Computed values

WSc6O12 (space group R-3) (+5.4% shear deformation between [1-100] and [0001]) was studied in r²SCAN, where its strain energy equals 10.33 meV/atom and its σ_shear equals 5.411 GPa.

Al4CuAg2 (space group R3m) (ε_biax = -3% in the (0001) plane) was studied in r²SCAN (remark: doubtful), where its strain energy equals 17.21 meV/atom.

Within PET-MAD-S 1.6 (machine-learned potential), SnSiGeO6 (space group P1) (ε_biax = +0.8% in the (010) plane) is found to have a strain energy of 0.349 meV/atom and a ⟨σ_∥⟩ (tension positive) of 0.450 GPa.

hexagonal close-packed Ti (-2.4% uniaxial strain parallel to [1-100]) was studied in MEAM (force field), where its strain energy equals 4.000 meV/atom and its uniaxial tensile stress (negative in compression) equals -3.065 GPa.

Within r²SCAN, ordered Ga0.5Al0.5Sb (space group R3m) (biaxially strained by +2.4% in the (0001) plane, cell otherwise fixed) is found to have a strain energy of 13.37 meV/atom and a ⟨σ_∥⟩ (tension positive) of 2.936 GPa.

MgCN2 (space group R-3m) (ε_biax = -0.5% in the (11-20) plane) was studied in r²SCAN, where its strain energy equals 0.645 meV/atom and its ⟨σ_∥⟩ (tension positive) equals -1.578 GPa.

BaCoSn3 (space group I4mm) (+2.4% shear strain between [110] and [001]) was studied in SevenNet-l3i5 (machine-learned potential), where its strain energy equals 0.635 meV/atom and its σ_shear equals 0.326 GPa.

rock-salt SrO (space group Fm-3m) (+0.5% uniaxial strain along [110]) was studied in SG4, where its strain energy equals 0.149 meV/atom and its uniaxial tensile stress (negative in compression) equals 0.687 GPa.

Within SevenNet-l3i5 (machine-learned potential), InPO4 (space group Cmmm) (+5.4% shear strain between [010] and [100]) is found to have a strain energy of 4.234 meV/atom and a σ_shear of 2.488 GPa.

Within r2SCAN-L, AlB2P2As (space group I-4m2) (+1% biaxial strain in the (001) plane) is found to have a strain energy of 2.120 meV/atom and a ⟨σ_∥⟩ (tension positive) of 2.338 GPa.

SbS (space group P-3m1) (ε_biax = -1% in the (0001) plane) was studied in LDA, where its strain energy equals 1.586 meV/atom and its ⟨σ_∥⟩ (tension positive) equals -1.046 GPa.

PtPd2C2 (space group C2) (biaxially strained by -4.5% in the (010) plane, cell otherwise fixed) was studied in r²SCAN (remark: doubtful), where its strain energy equals 78.30 meV/atom.

Within r²SCAN, ordered Si0.5Ge0.5 (space group P4322) (+2.4% uniaxial strain parallel to [001]) is found to have a strain energy of 4.513 meV/atom and a uniaxial tensile stress (negative in compression) of 2.961 GPa.

AgPdLu2 (space group P4/mmm) (+1.5% uniaxial strain parallel to [110]) was studied in r²SCAN, where its strain energy equals 1.517 meV/atom and its uniaxial tensile stress (negative in compression) equals 1.561 GPa.

Ge3Si6C (space group Cm) (+1.5% uniaxial strain along [001]) was studied in GFN1-xTB (tight binding), where its strain energy equals 2.060 meV/atom and its uniaxial tensile stress (negative in compression) equals 2.147 GPa.

anti-K2NiF4-type K4OBr2 (+3% strain along [110], no Poisson relaxation) was studied in PBEsol, where its strain energy equals 2.138 meV/atom and its uniaxial tensile stress (negative in compression) equals 0.783 GPa.

Within PET-OMAD-S (machine-learned potential), Cu4AuCa2As3 (space group P-4m2) (ε_biax = +1.2% in the (001) plane) is found to have a strain energy of 1.348 meV/atom and a ⟨σ_∥⟩ (tension positive) of 1.022 GPa.

Within LDA, ordered Mg0.25Cd0.25Zn0.5O (space group I-4m2) (ε_biax = +1% in the (001) plane) is found to have a strain energy of 1.896 meV/atom and a ⟨σ_∥⟩ (tension positive) of 2.894 GPa.

Ga5InBAs7 (space group R3m) (-1.5% uniaxial strain parallel to [0001]) was studied in r²SCAN, where its strain energy equals 2.416 meV/atom and its uniaxial tensile stress (negative in compression) equals -2.308 GPa.

Within r²SCAN, YSc2InN4 (space group I-4m2) (-2.4% biaxial strain in the (001) plane, other dimensions held) is found to have a strain energy of 22.93 meV/atom and a ⟨σ_∥⟩ (tension positive) of -12.53 GPa.

Within BLYP, Bi2Ca5O2 (space group P4/mmm) (ε_biax = +2.4% in the (001) plane) is found to have a strain energy of 9.329 meV/atom and a ⟨σ_∥⟩ (tension positive) of 2.479 GPa.

Within PET-OMat-S (machine-learned potential), Al5CoMn4 (space group P4/mmm) (ε_biax = -0.5% in the (001) plane) is found to have a strain energy of 0.546 meV/atom and a ⟨σ_∥⟩ (tension positive) of -1.381 GPa.

Within PET-OMat-S+D3(BJ) (machine-learned potential), CaO2 (space group Pna21) (-3% biaxial strain in the (001) plane, other dimensions held) is found to have a strain energy of 16.60 meV/atom and a ⟨σ_∥⟩ (tension positive) of -7.515 GPa.

Al2Ga5As4Sb3 (space group R3m) (ε_biax = -0.5% in the (10-10) plane) was studied in r²SCAN, where its strain energy equals 0.508 meV/atom and its ⟨σ_∥⟩ (tension positive) equals -0.667 GPa.